DFT results

Within r2SCAN, InTiN2 in P3 is found to have a cell volume of 1030 Å³ and a number of formula units Z of 20.